Q: What does SevenNet-l3i5 (machine-learned potential) give for La2AlGaO6 [R-3]?
A: The unit cell volume (hexagonal axes) is 349.3 Å³, the number of formula units Z is 3 and the volume per atom is 11.64 Å³.